r²SCAN predicts that trigonal ordered Sr<sub>0.5</sub>Ca<sub>0.5</sub>AuP in P-3m1 has a plasma frequency of 1.13 eV, an rms band velocity at the Fermi level of 5.75 ×10⁵ m/s, a resistivity–mean free path product (ρλ) of 269 ×10⁻¹⁶ Ω m², a minimum plasma energy ħω_p of 0.34 eV, a maximum plasma frequency of 1.36 eV and a product of resistivity and electron mean free path along the most favourable axis of 193 ×10⁻¹⁶ Ω m². r²SCAN+rVV10 gives monoclinic MoS<sub>6</sub>Ta<sub>2</sub> in C2/m a plasma frequency of 1.55 eV, an rms band velocity at the Fermi level of 2.66 ×10⁵ m/s, a resistivity–mean free path product (ρλ) of 58.7 ×10⁻¹⁶ Ω m², a minimum plasma energy ħω_p of 0.87 eV, a maximum plasma frequency of 2.31 eV and a product of resistivity and electron mean free path along the most favourable axis of 28.4 ×10⁻¹⁶ Ω m². r²SCAN gives orthorhombic In<sub>5</sub>Ir<sub>6</sub>Mn in Cmmm a plasma frequency of 3.92 eV, an rms band velocity at the Fermi level of 7.38 ×10⁵ m/s, a resistivity–mean free path product (ρλ) of 26.9 ×10⁻¹⁶ Ω m², a minimum plasma energy ħω_p of 3.54 eV, a maximum plasma frequency of 4.29 eV and a product of resistivity and electron mean free path along the most favourable axis of 23.1 ×10⁻¹⁶ Ω m². r²SCAN predicts that Ta2Ge in Pnma has a plasma frequency of 3.29 eV, an rms band velocity at the Fermi level of 4.65 ×10⁵ m/s, a resistivity–mean free path product (ρλ) of 22.5 ×10⁻¹⁶ Ω m², a minimum plasma energy ħω_p of 2.64 eV, a maximum plasma frequency of 3.62 eV and a product of resistivity and electron mean free path along the most favourable axis of 19.2 ×10⁻¹⁶ Ω m². r²SCAN gives LaZn2GaGe in P4/nmm a plasma frequency of 3.30 eV, an rms band velocity at the Fermi level of 7.19 ×10⁵ m/s, a resistivity–mean free path product (ρλ) of 36.3 ×10⁻¹⁶ Ω m², a minimum plasma energy ħω_p of 1.90 eV, a maximum plasma frequency of 3.81 eV and a product of resistivity and electron mean free path along the most favourable axis of 29.3 ×10⁻¹⁶ Ω m². r²SCAN predicts that ScMgCu in P-62m has a plasma frequency of 4.02 eV, an rms band velocity at the Fermi level of 3.76 ×10⁵ m/s, a resistivity–mean free path product (ρλ) of 12.6 ×10⁻¹⁶ Ω m², a minimum plasma energy ħω_p of 3.53 eV, a maximum plasma frequency of 4.87 eV and a product of resistivity and electron mean free path along the most favourable axis of 7.99 ×10⁻¹⁶ Ω m². r²SCAN+U predicts that CeYbSi2O7 in C2 has a plasma frequency of 0.13 eV, an rms band velocity at the Fermi level of 0.09 ×10⁵ m/s, a resistivity–mean free path product (ρλ) of 272 ×10⁻¹⁶ Ω m², a minimum plasma energy ħω_p of 0.07 eV, a maximum plasma frequency of 0.19 eV and a product of resistivity and electron mean free path along the most favourable axis of 132 ×10⁻¹⁶ Ω m². r²SCAN+rVV10 predicts that monoclinic Nb<sub>2</sub>S<sub>4</sub>Se<sub>2</sub>W in Cm has a plasma frequency of 2.62 eV, an rms band velocity at the Fermi level of 2.95 ×10⁵ m/s, a resistivity–mean free path product (ρλ) of 21.9 ×10⁻¹⁶ Ω m², a minimum plasma energy ħω_p of 0.40 eV, a maximum plasma frequency of 3.20 eV and a product of resistivity and electron mean free path along the most favourable axis of 14.7 ×10⁻¹⁶ Ω m². r²SCAN+rVV10 predicts that monoclinic ordered Ba<sub>3</sub>PI<sub>1.5</sub>Cl<sub>0.5</sub> in C2/m has a plasma frequency of 2.83 eV, an rms band velocity at the Fermi level of 5.41 ×10⁵ m/s, a resistivity–mean free path product (ρλ) of 34.4 ×10⁻¹⁶ Ω m², a minimum plasma energy ħω_p of 2.52 eV, a maximum plasma frequency of 3.02 eV and a product of resistivity and electron mean free path along the most favourable axis of 31.3 ×10⁻¹⁶ Ω m². r²SCAN predicts that cubic AgAuSb in F-43m has a plasma frequency of 6.21 eV, an rms band velocity at the Fermi level of 10.1 ×10⁵ m/s and a resistivity–mean free path product (ρλ) of 13.0 ×10⁻¹⁶ Ω m². r²SCAN gives hexagonal AlC<sub>2</sub>SeZr<sub>4</sub> in P-6m2 a plasma frequency of 3.01 eV, an rms band velocity at the Fermi level of 5.51 ×10⁵ m/s, a resistivity–mean free path product (ρλ) of 30.0 ×10⁻¹⁶ Ω m², a minimum plasma energy ħω_p of 1.99 eV, a maximum plasma frequency of 3.41 eV and a product of resistivity and electron mean free path along the most favourable axis of 23.5 ×10⁻¹⁶ Ω m². r²SCAN predicts that VNi2Ir8 in C2/m has a plasma frequency of 4.02 eV, an rms band velocity at the Fermi level of 3.01 ×10⁵ m/s, a resistivity–mean free path product (ρλ) of 10.1 ×10⁻¹⁶ Ω m², a minimum plasma energy ħω_p of 3.85 eV, a maximum plasma frequency of 4.28 eV and a product of resistivity and electron mean free path along the most favourable axis of 9.11 ×10⁻¹⁶ Ω m². r²SCAN+rVV10 predicts that rhombohedral As<sub>3</sub>CSe<sub>3</sub>Y<sub>8</sub> in R-3m has a plasma frequency of 3.04 eV, an rms band velocity at the Fermi level of 4.41 ×10⁵ m/s, a resistivity–mean free path product (ρλ) of 26.2 ×10⁻¹⁶ Ω m², a minimum plasma energy ħω_p of 3.02 eV, a maximum plasma frequency of 3.07 eV and a product of resistivity and electron mean free path along the most favourable axis of 25.9 ×10⁻¹⁶ Ω m². r²SCAN predicts that rhombohedral Al<sub>4</sub>CoIrNi<sub>2</sub> in R-3m has a plasma frequency of 4.92 eV, an rms band velocity at the Fermi level of 5.70 ×10⁵ m/s, a resistivity–mean free path product (ρλ) of 15.0 ×10⁻¹⁶ Ω m², a minimum plasma energy ħω_p of 4.62 eV, a maximum plasma frequency of 5.06 eV and a product of resistivity and electron mean free path along the most favourable axis of 14.4 ×10⁻¹⁶ Ω m². r²SCAN predicts that monoclinic Cu<sub>3</sub>Ni<sub>4</sub>Rh in P2/c has a plasma frequency of 4.49 eV, an rms band velocity at the Fermi level of 3.17 ×10⁵ m/s, a resistivity–mean free path product (ρλ) of 11.1 ×10⁻¹⁶ Ω m², a minimum plasma energy ħω_p of 4.35 eV, a maximum plasma frequency of 4.73 eV and a product of resistivity and electron mean free path along the most favourable axis of 9.27 ×10⁻¹⁶ Ω m². r²SCAN gives orthorhombic B<sub>4</sub>MgMo in Immm a plasma frequency of 3.89 eV, an rms band velocity at the Fermi level of 4.88 ×10⁵ m/s, a resistivity–mean free path product (ρλ) of 17.8 ×10⁻¹⁶ Ω m², a minimum plasma energy ħω_p of 2.67 eV, a maximum plasma frequency of 4.39 eV and a product of resistivity and electron mean free path along the most favourable axis of 14.4 ×10⁻¹⁶ Ω m². r²SCAN gives FeV2Se4 in C2/m a plasma frequency of 0.82 eV, an rms band velocity at the Fermi level of 1.78 ×10⁵ m/s, a resistivity–mean free path product (ρλ) of 141 ×10⁻¹⁶ Ω m², a minimum plasma energy ħω_p of 0.59 eV, a maximum plasma frequency of 1.13 eV and a product of resistivity and electron mean free path along the most favourable axis of 78.0 ×10⁻¹⁶ Ω m². r²SCAN gives hexagonal Cu<sub>3</sub>Zn in P6<sub>3</sub>/mmc a plasma frequency of 8.37 eV, an rms band velocity at the Fermi level of 11.0 ×10⁵ m/s, a resistivity–mean free path product (ρλ) of 7.99 ×10⁻¹⁶ Ω m², a minimum plasma energy ħω_p of 7.83 eV, a maximum plasma frequency of 9.36 eV and a product of resistivity and electron mean free path along the most favourable axis of 6.53 ×10⁻¹⁶ Ω m². r²SCAN predicts that tetragonal Hf<sub>2</sub>InRu in P4/mmm has a plasma frequency of 3.88 eV, an rms band velocity at the Fermi level of 4.21 ×10⁵ m/s, a resistivity–mean free path product (ρλ) of 14.4 ×10⁻¹⁶ Ω m², a minimum plasma energy ħω_p of 3.60 eV, a maximum plasma frequency of 4.38 eV and a product of resistivity and electron mean free path along the most favourable axis of 12.1 ×10⁻¹⁶ Ω m². r²SCAN predicts that monoclinic Au<sub>2</sub>Cu<sub>2</sub>Zn<sub>7</sub> in C2/m has a plasma frequency of 6.63 eV, an rms band velocity at the Fermi level of 11.0 ×10⁵ m/s, a resistivity–mean free path product (ρλ) of 13.1 ×10⁻¹⁶ Ω m², a minimum plasma energy ħω_p of 6.31 eV, a maximum plasma frequency of 6.83 eV and a product of resistivity and electron mean free path along the most favourable axis of 12.2 ×10⁻¹⁶ Ω m². r²SCAN predicts that trigonal Ru<sub>2</sub>Sc<sub>3</sub>Zn in P-3m1 has a plasma frequency of 3.48 eV, an rms band velocity at the Fermi level of 4.45 ×10⁵ m/s, a resistivity–mean free path product (ρλ) of 18.8 ×10⁻¹⁶ Ω m², a minimum plasma energy ħω_p of 3.00 eV, a maximum plasma frequency of 3.69 eV and a product of resistivity and electron mean free path along the most favourable axis of 16.7 ×10⁻¹⁶ Ω m². r²SCAN gives monoclinic Au<sub>2</sub>CLa<sub>6</sub>O in P2<sub>1</sub>/c a plasma frequency of 2.37 eV, an rms band velocity at the Fermi level of 3.04 ×10⁵ m/s, a resistivity–mean free path product (ρλ) of 28.5 ×10⁻¹⁶ Ω m², a minimum plasma energy ħω_p of 2.12 eV, a maximum plasma frequency of 2.65 eV and a product of resistivity and electron mean free path along the most favourable axis of 24.0 ×10⁻¹⁶ Ω m². r²SCAN gives orthorhombic Ga<sub>2</sub>RhZn in Cmcm a plasma frequency of 5.59 eV, an rms band velocity at the Fermi level of 6.51 ×10⁵ m/s, a resistivity–mean free path product (ρλ) of 11.4 ×10⁻¹⁶ Ω m², a minimum plasma energy ħω_p of 4.05 eV, a maximum plasma frequency of 7.32 eV and a product of resistivity and electron mean free path along the most favourable axis of 7.20 ×10⁻¹⁶ Ω m². r²SCAN predicts that La2Fe3Co in R-3m has a plasma frequency of 3.48 eV, an rms band velocity at the Fermi level of 3.05 ×10⁵ m/s, a resistivity–mean free path product (ρλ) of 13.4 ×10⁻¹⁶ Ω m², a minimum plasma energy ħω_p of 3.42 eV, a maximum plasma frequency of 3.61 eV and a product of resistivity and electron mean free path along the most favourable axis of 12.3 ×10⁻¹⁶ Ω m². r²SCAN+U predicts that monoclinic Br<sub>8</sub>CaKPu<sub>2</sub> in P2/m has a plasma frequency of 0.37 eV, an rms band velocity at the Fermi level of 0.69 ×10⁵ m/s, a resistivity–mean free path product (ρλ) of 258 ×10⁻¹⁶ Ω m², a minimum plasma energy ħω_p of 0.02 eV, a maximum plasma frequency of 0.64 eV and a product of resistivity and electron mean free path along the most favourable axis of 86.8 ×10⁻¹⁶ Ω m². r²SCAN gives hexagonal B<sub>4</sub>Ir<sub>3</sub>Sc in P6<sub>3</sub>/m a plasma frequency of 2.00 eV, an rms band velocity at the Fermi level of 4.08 ×10⁵ m/s, a resistivity–mean free path product (ρλ) of 53.9 ×10⁻¹⁶ Ω m², a minimum plasma energy ħω_p of 1.81 eV, a maximum plasma frequency of 2.32 eV and a product of resistivity and electron mean free path along the most favourable axis of 43.5 ×10⁻¹⁶ Ω m². r²SCAN predicts that tetragonal MnSc<sub>2</sub>Si<sub>2</sub> in P4/mbm has a plasma frequency of 2.63 eV, an rms band velocity at the Fermi level of 3.24 ×10⁵ m/s, a resistivity–mean free path product (ρλ) of 24.5 ×10⁻¹⁶ Ω m², a minimum plasma energy ħω_p of 2.62 eV, a maximum plasma frequency of 2.65 eV and a product of resistivity and electron mean free path along the most favourable axis of 22.4 ×10⁻¹⁶ Ω m². r²SCAN gives Pd8GeP2 in C2/m a plasma frequency of 4.29 eV, an rms band velocity at the Fermi level of 5.37 ×10⁵ m/s, a resistivity–mean free path product (ρλ) of 15.1 ×10⁻¹⁶ Ω m², a minimum plasma energy ħω_p of 3.46 eV, a maximum plasma frequency of 4.74 eV and a product of resistivity and electron mean free path along the most favourable axis of 13.1 ×10⁻¹⁶ Ω m². r²SCAN predicts that orthorhombic AlMgZn<sub>5</sub> in Pnma has a plasma frequency of 4.98 eV, an rms band velocity at the Fermi level of 7.99 ×10⁵ m/s, a resistivity–mean free path product (ρλ) of 17.0 ×10⁻¹⁶ Ω m², a minimum plasma energy ħω_p of 4.49 eV, a maximum plasma frequency of 5.34 eV and a product of resistivity and electron mean free path along the most favourable axis of 15.3 ×10⁻¹⁶ Ω m². r²SCAN+rVV10 predicts that Ba2Rh2SnSi in P4mm has a plasma frequency of 2.35 eV, an rms band velocity at the Fermi level of 4.00 ×10⁵ m/s, a resistivity–mean free path product (ρλ) of 36.5 ×10⁻¹⁶ Ω m², a minimum plasma energy ħω_p of 1.51 eV, a maximum plasma frequency of 2.68 eV and a product of resistivity and electron mean free path along the most favourable axis of 28.7 ×10⁻¹⁶ Ω m². r²SCAN+rVV10 gives monoclinic Ba<sub>2</sub>InPt in Cm a plasma frequency of 2.76 eV, an rms band velocity at the Fermi level of 3.71 ×10⁵ m/s, a resistivity–mean free path product (ρλ) of 27.4 ×10⁻¹⁶ Ω m², a minimum plasma energy ħω_p of 2.34 eV, a maximum plasma frequency of 3.21 eV and a product of resistivity and electron mean free path along the most favourable axis of 20.4 ×10⁻¹⁶ Ω m². r²SCAN gives orthorhombic B<sub>7</sub>Nb<sub>3</sub>Ru in Cmcm a plasma frequency of 3.86 eV, an rms band velocity at the Fermi level of 4.66 ×10⁵ m/s, a resistivity–mean free path product (ρλ) of 16.7 ×10⁻¹⁶ Ω m², a minimum plasma energy ħω_p of 3.46 eV, a maximum plasma frequency of 4.17 eV and a product of resistivity and electron mean free path along the most favourable axis of 14.3 ×10⁻¹⁶ Ω m².